DFT results

With r2SCAN+rVV10, we obtain for CuC10N4H4S4Cl2 [P-1, No. 2] a K/G of 1.95, a longitudinal speed of sound of 3.78 km/s, a vt of 2.09 km/s, a Debye sound velocity vD of 2.32 km/s, a T_Debye of 292 K and a lower limit of lattice thermal conductivity of 0.79 W m-1 K-1.
With r²SCAN, we obtain for Zr3CoAl2C [Fd-3m] (remark: metallic, and in good metals electrons carry most of the heat) a K/G of 1.53, a longitudinal speed of sound of 7.08 km/s, a vt of 4.19 km/s, a Debye sound velocity vD of 4.64 km/s, a T_Debye of 551 K and a lower limit of lattice thermal conductivity of 1.4 W m-1 K-1.
With r²SCAN, we obtain for Al3PtY4 [Pmm2, No. 25] (remark: metallic, and in good metals electrons carry most of the heat) a K/G of 1.96, a longitudinal speed of sound of 4.68 km/s, a vt of 2.58 km/s, a Debye sound velocity vD of 2.87 km/s, a T_Debye of 296 K and a lower limit of lattice thermal conductivity of 0.65 W m-1 K-1.
With r²SCAN, we obtain for NiAl2S4 [Imma] a K/G of 2.41, a longitudinal speed of sound of 6.61 km/s, a vt of 3.41 km/s, a Debye sound velocity vD of 3.82 km/s, a T_Debye of 439 K and a lower limit of lattice thermal conductivity of 1.1 W m-1 K-1.
With r²SCAN, we obtain for Zr5NbRu6 [Immm] (remark: metallic, and in good metals electrons carry most of the heat) a K/G of 2.38, a longitudinal speed of sound of 5.77 km/s, a vt of 2.99 km/s, a Debye sound velocity vD of 3.35 km/s, a T_Debye of 388 K and a lower limit of lattice thermal conductivity of 0.99 W m-1 K-1.
With r²SCAN, we obtain for InPdSc [P-62m, No. 189] (remark: metallic, and in good metals electrons carry most of the heat) a K/G of 3.03, a longitudinal speed of sound of 4.47 km/s, a vt of 2.14 km/s, a Debye sound velocity vD of 2.40 km/s, a T_Debye of 267 K and a lower limit of lattice thermal conductivity of 0.67 W m-1 K-1.
Calculations on C6H8BaN6O8 [P-1] with r2SCAN+rVV10 yield a K/G of 2.91, a longitudinal speed of sound of 4.21 km/s, a vt of 2.04 km/s, a Debye sound velocity vD of 2.30 km/s, a T_Debye of 322 K and a lower limit of lattice thermal conductivity of 1.0 W m-1 K-1.
With r²SCAN, we obtain for Cu3Pd2La [Cmmm, No. 65] (remark: metallic, and in good metals electrons carry most of the heat) a K/G of 2.47, a longitudinal speed of sound of 4.64 km/s, a vt of 2.38 km/s, a Debye sound velocity vD of 2.66 km/s, a T_Debye of 311 K and a lower limit of lattice thermal conductivity of 0.81 W m-1 K-1.
With r²SCAN, we obtain for InTi3O [Pm-3m, No. 221] (remark: metallic, and in good metals electrons carry most of the heat) a K/G of 1.67, a longitudinal speed of sound of 6.37 km/s, a vt of 3.68 km/s, a Debye sound velocity vD of 4.08 km/s, a T_Debye of 494 K and a lower limit of lattice thermal conductivity of 1.3 W m-1 K-1.
Calculations on Nb3Ta2O12 [Pbcn, No. 60] with r²SCAN (remark: metallic, and in good metals electrons carry most of the heat) yield a K/G of 2.43, a longitudinal speed of sound of 4.91 km/s, a vt of 2.53 km/s, a Debye sound velocity vD of 2.83 km/s, a T_Debye of 321 K and a lower limit of lattice thermal conductivity of 0.80 W m-1 K-1.
Calculations on LaAlB2O6 [R-3, No. 148] with r²SCAN yield a K/G of 2.65, a longitudinal speed of sound of 7.42 km/s, a vt of 3.72 km/s, a Debye sound velocity vD of 4.17 km/s, a T_Debye of 566 K and a lower limit of lattice thermal conductivity of 1.7 W m-1 K-1.
Calculations on BiGa2Rh5Y2 [P4/mbm, No. 127] with r²SCAN (remark: metallic, and in good metals electrons carry most of the heat) yield a K/G of 2.40, a longitudinal speed of sound of 4.78 km/s, a vt of 2.47 km/s, a Debye sound velocity vD of 2.77 km/s, a T_Debye of 318 K and a lower limit of lattice thermal conductivity of 0.80 W m-1 K-1.
With r²SCAN, we obtain for Zn6Pr2Ge3 [P-62m, No. 189] (remark: metallic, and in good metals electrons carry most of the heat) a K/G of 1.47, a longitudinal speed of sound of 4.75 km/s, a vt of 2.84 km/s, a Debye sound velocity vD of 3.14 km/s, a T_Debye of 352 K and a lower limit of lattice thermal conductivity of 0.82 W m-1 K-1.
Calculations on Pt2Co [Cmcm, No. 63] with r²SCAN (remark: metallic, and in good metals electrons carry most of the heat) yield a K/G of 2.60, a longitudinal speed of sound of 4.46 km/s, a vt of 2.25 km/s, a Debye sound velocity vD of 2.52 km/s, a T_Debye of 310 K and a lower limit of lattice thermal conductivity of 0.85 W m-1 K-1.
With r²SCAN, we obtain for Ga3PdCa4 [Pmm2, No. 25] (remark: metallic, and in good metals electrons carry most of the heat) a K/G of 1.97, a longitudinal speed of sound of 4.21 km/s, a vt of 2.32 km/s, a Debye sound velocity vD of 2.58 km/s, a T_Debye of 261 K and a lower limit of lattice thermal conductivity of 0.57 W m-1 K-1.
Calculations on Ag2K2GeSe4 [Fddd, No. 70] with r2SCAN+rVV10 yield a K/G of 2.41, a longitudinal speed of sound of 3.02 km/s, a vt of 1.56 km/s, a Debye sound velocity vD of 1.75 km/s, a T_Debye of 173 K and a lower limit of lattice thermal conductivity of 0.38 W m-1 K-1.
Calculations on AgMgGaTe3 [Cm] with r2SCAN+rVV10 yield a K/G of 3.13, a longitudinal speed of sound of 3.49 km/s, a vt of 1.65 km/s, a Debye sound velocity vD of 1.86 km/s, a T_Debye of 176 K and a lower limit of lattice thermal conductivity of 0.38 W m-1 K-1.
With r²SCAN, we obtain for Pd7Sr3Si2 [R-3m, No. 166] (remark: metallic, and in good metals electrons carry most of the heat) a K/G of 2.78, a longitudinal speed of sound of 4.12 km/s, a vt of 2.03 km/s, a Debye sound velocity vD of 2.28 km/s, a T_Debye of 253 K and a lower limit of lattice thermal conductivity of 0.63 W m-1 K-1.
Calculations on ZnSr2Ba [I4/mmm, No. 139] with r²SCAN (remark: metallic, and in good metals electrons carry most of the heat) yield a K/G of 1.47, a longitudinal speed of sound of 2.87 km/s, a vt of 1.71 km/s, a Debye sound velocity vD of 1.90 km/s, a T_Debye of 159 K and a lower limit of lattice thermal conductivity of 0.28 W m-1 K-1.
Calculations on B2O3-I with r²SCAN yield a K/G of 1.02, a longitudinal speed of sound of 6.86 km/s, a vt of 4.47 km/s, a Debye sound velocity vD of 4.90 km/s, a T_Debye of 698 K and a lower limit of lattice thermal conductivity of 2.0 W m-1 K-1. In experiments on B2O3 (amorphous), the longitudinal speed of sound is 3315 m/s, or 3.315 km/s and the Debye temperature is 276 K (from elastic constants). In experiments on B2O3 (amorphous, glass), the transverse speed of sound is 1.933 km/s (ultrasonic).
With r²SCAN, we obtain for AlGa2PdLa [I-4m2, No. 119] (remark: metallic, and in good metals electrons carry most of the heat) a K/G of 2.33, a longitudinal speed of sound of 4.63 km/s, a vt of 2.42 km/s, a Debye sound velocity vD of 2.71 km/s, a T_Debye of 299 K and a lower limit of lattice thermal conductivity of 0.72 W m-1 K-1.
With r²SCAN, we obtain for AuGdAs2 [Pnma, No. 62] (remark: metallic, and in good metals electrons carry most of the heat) a K/G of 1.94, a longitudinal speed of sound of 3.64 km/s, a vt of 2.01 km/s, a Debye sound velocity vD of 2.24 km/s, a T_Debye of 242 K and a lower limit of lattice thermal conductivity of 0.56 W m-1 K-1.
With r2SCAN+rVV10, we obtain for Cd2CP2O6Cl2·5H2O [P-1, No. 2] a K/G of 1.99, a longitudinal speed of sound of 4.03 km/s, a vt of 2.21 km/s, a Debye sound velocity vD of 2.46 km/s, a T_Debye of 331 K and a lower limit of lattice thermal conductivity of 0.96 W m-1 K-1.
Calculations on Pd9MnTi2 [P4/mmm, No. 123] with r²SCAN (remark: metallic, and in good metals electrons carry most of the heat) yield a K/G of 2.44, a longitudinal speed of sound of 5.20 km/s, a vt of 2.68 km/s, a Debye sound velocity vD of 3.00 km/s, a T_Debye of 364 K and a lower limit of lattice thermal conductivity of 0.97 W m-1 K-1.
With r2SCAN+U, we obtain for NiYSrO4 [I4mm, No. 107] (remark: metallic, and in good metals electrons carry most of the heat) a K/G of 1.78, a longitudinal speed of sound of 6.78 km/s, a vt of 3.84 km/s, a Debye sound velocity vD of 4.28 km/s, a T_Debye of 554 K and a lower limit of lattice thermal conductivity of 1.5 W m-1 K-1.
With r2SCAN+U, we obtain for Mo2P3O12 [P1, No. 1] a K/G of 1.42, a longitudinal speed of sound of 5.51 km/s, a vt of 3.32 km/s, a Debye sound velocity vD of 3.67 km/s, a T_Debye of 455 K and a lower limit of lattice thermal conductivity of 1.2 W m-1 K-1.
Calculations on Ba3NSe [C2/c, No. 15] with r2SCAN+rVV10 yield a K/G of 2.21, a longitudinal speed of sound of 2.86 km/s, a vt of 1.52 km/s, a Debye sound velocity vD of 1.70 km/s, a T_Debye of 154 K and a lower limit of lattice thermal conductivity of 0.30 W m-1 K-1.
Calculations on ZnCuHf2 [Fm-3m, No. 225] with r²SCAN (remark: metallic, and in good metals electrons carry most of the heat) yield a K/G of 2.87, a longitudinal speed of sound of 4.05 km/s, a vt of 1.97 km/s, a Debye sound velocity vD of 2.22 km/s, a T_Debye of 255 K and a lower limit of lattice thermal conductivity of 0.67 W m-1 K-1.
With r²SCAN, we obtain for ZnPt2RhMg2Y3 [Amm2, No. 38] (remark: metallic, and in good metals electrons carry most of the heat) a K/G of 2.88, a longitudinal speed of sound of 4.17 km/s, a vt of 2.03 km/s, a Debye sound velocity vD of 2.28 km/s, a T_Debye of 249 K and a lower limit of lattice thermal conductivity of 0.61 W m-1 K-1.
With r²SCAN, we obtain for IrSb2 [P21/c, No. 14] a K/G of 1.56, a longitudinal speed of sound of 4.71 km/s, a vt of 2.77 km/s, a Debye sound velocity vD of 3.07 km/s, a T_Debye of 324 K and a lower limit of lattice thermal conductivity of 0.72 W m-1 K-1.
With r²SCAN, we obtain for Ga3AgCa3Ge2 [P-62m, No. 189] (remark: metallic, and in good metals electrons carry most of the heat) a K/G of 1.40, a longitudinal speed of sound of 4.78 km/s, a vt of 2.89 km/s, a Debye sound velocity vD of 3.20 km/s, a T_Debye of 345 K and a lower limit of lattice thermal conductivity of 0.77 W m-1 K-1.
Calculations on RhZr2Sc [P4mm, No. 99] with r²SCAN (remark: metallic, and in good metals electrons carry most of the heat) yield a K/G of 2.43, a longitudinal speed of sound of 4.89 km/s, a vt of 2.52 km/s, a Debye sound velocity vD of 2.82 km/s, a T_Debye of 307 K and a lower limit of lattice thermal conductivity of 0.74 W m-1 K-1.